Calculated properties

Nb2Ru3Sn2 in R3m, 600 K by DFT-r2SCAN => 50% thermal conductivity accumulation frequency at 100 nm grain size 87 cm^-1, 90% thermal conductivity accumulation frequency at 100 nm grain size 187 cm^-1
Ni2O(PO4) in I4_1/amd by DFT-r2SCAN => net spin moment 0.00 Bohr magnetons per atom
Zr3Au4 in I4/mmm by DFT-r2SCAN => shear modulus 58.9 GPa, tensile modulus 156 GPa, Poisson's ratio (μ) 0.32, mass density 13 g cm⁻³, bulk modulus B 147 GPa, elastic anisotropy index Aᵁ 1.0
Ni9Cu2Ga in P4/mmm by DFT-r2SCAN => net spin moment 0.38 Bohr magnetons per atom
Al2VO5 in Pnnm by DFT-r2SCAN => site magnetic moment (max.) 0.72 Bohr magnetons, saturation magnetisation μ_0M_s 0.00 T, FM stabilisation energy against the most favourable competing order -3 meV per magnetic atom
Yb4Mg3H14 in P-62m, p-type conduction by r²SCAN + SOC (remark: The undoped crystal's own electrons and holes change the coefficient by 10 μV/K or more up to 10¹⁹ per cm³ at 300 K, up to 10²¹ at 600 K and up to 10²¹ at 900 K, and the second set's often at heavier doping and lower temperature too. Those values, of which some even have their sign reversed, hang on the gap, and on giving electrons and holes the same relaxation time. r2SCAN usually makes a gap too narrow. HSE06 gives these bands a gap of 1.83 eV; The holes are so heavy that they may hop rather than move in bands, which the calculation assumes) => thermopower at 600 K for a doping level of 1e+18 cm⁻³ -338 μV K⁻¹, thermopower at 600 K for a doping level of 1e+19 cm⁻³ -343 μV K⁻¹, thermopower at 600 K for a doping level of 1e+20 cm⁻³ -384 μV K⁻¹, thermopower at 600 K for a doping level of 1e+21 cm⁻³ -218 μV K⁻¹
amorphous SiN0.36O1.45/Si interface by dielectric-dependent PBE0 (remark: a learned potential made the glass; this method failed its lab check) => calculated energy gap of the insulator 7.399 eV
SrHfTeO6 in P-31c, 600 K by DFT-r2SCAN => median mean free path of heat carriers 15 nm, κ-weighted median phonon speed 2.4 km/s, median τph (heat carriers) 5.6 ps
AuTi2S4 in Fd-3m by DFT-r2SCAN => spectral reflectance R(λ) at 450 nm 40 %, spectral reflectance R(λ) at 550 nm 36 %, spectral reflectance R(λ) at 633 nm 38 %, spectral reflectance R(λ) at 650 nm 38 %
AgAl8 in I4/mmm by DFT-r2SCAN => zz component of the Ag electric-field-gradient tensor in its principal axis system 0.74 ×10²¹ V/m², Ag quadrupolar asymmetry parameter ηQ 0.00
Mg4CdSe5 in P3m1 by DFT-r2SCAN (remark: signs depend on the cell's orientation) => frequency-doubling coefficient d33 -3.92 pm/V, frequency-doubling coefficient d22 -2.75 pm/V, frequency-doubling coefficient d31 2.72 pm/V
Ba2Zr3O8 in C2/m by DFT-r2SCAN => root mean square displacement (RMSD) of Ba along the crystallographic a axis at 298 K 0.082 Å, rms displacement u_rms of Ba along [010] at T = 298 K 0.089 Å, u_rms of Ba along c at 298 K 0.093 Å, root mean square displacement (RMSD) of Zr along the crystallographic a axis at 298 K 0.081 Å, rms displacement u_rms of Zr along [010] at T = 298 K 0.073 Å, u_rms of Zr along c at 298 K 0.068 Å
HfTaN3 in C2/m by DFT-r2SCAN => mean atomic volume 13.9 Å³/atom
Na2NiGaO4 in P2/m by r²SCAN+U => zz component of the Ni electric-field-gradient tensor in its principal axis system -6.39 ×10²¹ V/m², Ni quadrupolar asymmetry parameter ηQ 0.17, Ni NQCC (absolute value) 25.0 MHz, highest ν_NQR(Ni) 12.6 MHz, zz component of the Ga electric-field-gradient tensor in its principal axis system 7.53 ×10²¹ V/m², Ga quadrupolar asymmetry parameter ηQ 0.24
SrAs2O6 in P-31m, 300 K by DFT-r2SCAN => median group velocity vg of the heat carriers in the most thermally resistive direction 2.1 km/s, median relaxation time of heat-carrying phonons along the lowest-κ direction 13 ps
Hf2FePdCu2Al2 in P-4m2 by DFT-r2SCAN => resistivity–mean free path product along the worst axis 14.9 ×10⁻¹⁶ Ω m²